According to r2SCAN meta-GGA, RaLi$_{2}$P$_{2}$ [I4/mmm] has a ⟨V$_{Bader}$⟩(Li) of 3.7 Å3, a ⟨V$_{Bader}$⟩(Ra) of 29.8 Å3 and a ⟨V$_{Bader}$⟩(P) of 33.7 Å3.

At the r²SCAN+rVV10 level, C$_{12}$H$_{8}$CuN$_{4}$S$_{2}$ [C2/c] shows a ⟨V$_{Bader}$⟩(Cu) of 11.1 Å3, a ⟨V$_{Bader}$⟩(C) of 10.2 Å3, a ⟨V$_{Bader}$⟩(N) of 14.8 Å3, a ⟨V$_{Bader}$⟩(H) of 6.0 Å3 and a ⟨V$_{Bader}$⟩(S) of 33.1 Å3.

According to r2SCAN meta-GGA, PdLaCsO$_{3}$ [C2/m] has a ⟨V$_{Bader}$⟩(Cs) of 31.9 Å3, a ⟨V$_{Bader}$⟩(La) of 18.4 Å3, a ⟨V$_{Bader}$⟩(Pd) of 17.1 Å3 and a ⟨V$_{Bader}$⟩(O) of 13.6 Å3.

According to r2SCAN meta-GGA, SnZnLa [P$\bar{6}$m2] has a ⟨V$_{Bader}$⟩(La) of 24.8 Å3, a ⟨V$_{Bader}$⟩(Zn) of 20.7 Å3 and a ⟨V$_{Bader}$⟩(Sn) of 33.6 Å3.

At the r2SCAN meta-GGA level, La2MgCoZn [P4/mmm] shows a ⟨V$_{Bader}$⟩(La) of 27.6 Å3, a ⟨V$_{Bader}$⟩(Mg) of 31.3 Å3, a ⟨V$_{Bader}$⟩(Co) of 18.6 Å3 and a ⟨V$_{Bader}$⟩(Zn) of 26.1 Å3.

According to r²SCAN+rVV10, C$_{28}$H$_{24}$HgN$_{2}$O$_{2}$S$_{2}$ [P$\bar{1}$] has a ⟨V$_{Bader}$⟩(N) of 13.1 Å3, a ⟨V$_{Bader}$⟩(H) of 6.5 Å3, a ⟨V$_{Bader}$⟩(Hg) of 24.9 Å3, a ⟨V$_{Bader}$⟩(C) of 10.8 Å3, a ⟨V$_{Bader}$⟩(O) of 17.0 Å3 and a ⟨V$_{Bader}$⟩(S) of 28.2 Å3.

According to r2SCAN meta-GGA, Ag$_{2}$Sr$_{3}$ [P4/mbm] has a ⟨V$_{Bader}$⟩(Sr) of 28.3 Å3 and a ⟨V$_{Bader}$⟩(Ag) of 44.3 Å3.

According to r2SCAN meta-GGA, PtRhW$_{2}$ [Pmm2] has a ⟨V$_{Bader}$⟩(W) of 13.7 Å3, a ⟨V$_{Bader}$⟩(Rh) of 15.2 Å3 and a ⟨V$_{Bader}$⟩(Pt) of 17.0 Å3.

According to r2SCAN meta-GGA, IrFe$_{3}$ [P4/mmm] has a ⟨V$_{Bader}$⟩(Fe) of 10.9 Å3 and a ⟨V$_{Bader}$⟩(Ir) of 18.3 Å3.

According to r2SCAN meta-GGA, GaNi$_{7}$P$_{2}$ [I4/mmm] has a ⟨V$_{Bader}$⟩(Ni) of 11.0 Å3, a ⟨V$_{Bader}$⟩(Ga) of 11.4 Å3 and a ⟨V$_{Bader}$⟩(P) of 12.8 Å3.

According to r²SCAN+U, Co$_{4}$MgCu$_{3}$O$_{12}$ [Im$\bar{3}$] has a ⟨V$_{Bader}$⟩(Cu) of 8.3 Å3, a ⟨V$_{Bader}$⟩(Mg) of 5.3 Å3, a ⟨V$_{Bader}$⟩(Co) of 6.8 Å3 and a ⟨V$_{Bader}$⟩(O) of 9.8 Å3.

According to r²SCAN+U, Co$_{2}$K$_{3}$Cl$_{2}$F$_{5}$ [Imm2] has a ⟨V$_{Bader}$⟩(K) of 18.0 Å3, a ⟨V$_{Bader}$⟩(Co) of 9.4 Å3, a ⟨V$_{Bader}$⟩(Cl) of 30.5 Å3 and a ⟨V$_{Bader}$⟩(F) of 13.7 Å3.

At the r²SCAN+rVV10 level, PaHCl [R$\bar{3}$m] shows a ⟨V$_{Bader}$⟩(Pa) of 22.1 Å3, a ⟨V$_{Bader}$⟩(H) of 6.1 Å3 and a ⟨V$_{Bader}$⟩(Cl) of 24.7 Å3.

According to r²SCAN+rVV10, C$_{7}$H$_{3}$Li$_{2}$NO$_{4}$ [C2/c] has a ⟨V$_{Bader}$⟩(Li) of 3.1 Å3, a ⟨V$_{Bader}$⟩(C) of 8.6 Å3, a ⟨V$_{Bader}$⟩(O) of 17.4 Å3, a ⟨V$_{Bader}$⟩(N) of 16.5 Å3 and a ⟨V$_{Bader}$⟩(H) of 6.2 Å3.

At the r2SCAN meta-GGA level, IrSr$_{2}$K$_{3}$O$_{6}$ [C2/m] shows a ⟨V$_{Bader}$⟩(K) of 19.0 Å3, a ⟨V$_{Bader}$⟩(Sr) of 16.8 Å3, a ⟨V$_{Bader}$⟩(Ir) of 12.3 Å3 and a ⟨V$_{Bader}$⟩(O) of 15.1 Å3.

At the r2SCAN meta-GGA level, La$_{3}$PN$_{5}$ [I4/mcm] shows a ⟨V$_{Bader}$⟩(La) of 18.2 Å3, a ⟨V$_{Bader}$⟩(P) of 3.6 Å3 and a ⟨V$_{Bader}$⟩(N) of 14.4 Å3.

According to r²SCAN+rVV10, RhAg$_{2}$NaCl$_{8}$ [P$\bar{1}$] has a ⟨V$_{Bader}$⟩(Na) of 9.1 Å3, a ⟨V$_{Bader}$⟩(Ag) of 17.1 Å3, a ⟨V$_{Bader}$⟩(Rh) of 13.1 Å3 and a ⟨V$_{Bader}$⟩(Cl) of 27.4 Å3.

At the r2SCAN meta-GGA level, GaNi$_{9}$Cr$_{2}$ [P4/mmm] shows a ⟨V$_{Bader}$⟩(Cr) of 9.7 Å3, a ⟨V$_{Bader}$⟩(Ni) of 11.3 Å3 and a ⟨V$_{Bader}$⟩(Ga) of 10.9 Å3.

According to r2SCAN meta-GGA, VW2Cr [P4/mmm] has a ⟨V$_{Bader}$⟩(V) of 9.8 Å3, a ⟨V$_{Bader}$⟩(W) of 17.6 Å3 and a ⟨V$_{Bader}$⟩(Cr) of 11.1 Å3.

According to r2SCAN meta-GGA, BaSiO3 [P-1] has a ⟨V$_{Bader}$⟩(Ba) of 25.4 Å3, a ⟨V$_{Bader}$⟩(Si) of 2.9 Å3 and a ⟨V$_{Bader}$⟩(O) of 17.6 Å3.

According to r2SCAN meta-GGA, Cu$_{9}$ZrHf$_{2}$ [R$\bar{3}$m] has a ⟨V$_{Bader}$⟩(Hf) of 14.9 Å3, a ⟨V$_{Bader}$⟩(Zr) of 15.2 Å3 and a ⟨V$_{Bader}$⟩(Cu) of 13.7 Å3.

At the r2SCAN meta-GGA level, WO3 [Pm] shows a ⟨V$_{Bader}$⟩(W) of 9.2 Å3 and a ⟨V$_{Bader}$⟩(O) of 15.3 Å3.

At the r2SCAN meta-GGA level, BaZrV2O8 [P-3m1] shows a ⟨V$_{Bader}$⟩(Ba) of 25.0 Å3, a ⟨V$_{Bader}$⟩(Zr) of 10.2 Å3, a ⟨V$_{Bader}$⟩(V) of 7.7 Å3 and a ⟨V$_{Bader}$⟩(O) of 17.8 Å3.

At the r²SCAN+rVV10 level, C$_{15}$H$_{17}$NO$_{2}$ [P2$_{1}$] shows a ⟨V$_{Bader}$⟩(C) of 9.5 Å3, a ⟨V$_{Bader}$⟩(H) of 6.6 Å3, a ⟨V$_{Bader}$⟩(O) of 15.7 Å3 and a ⟨V$_{Bader}$⟩(N) of 11.8 Å3.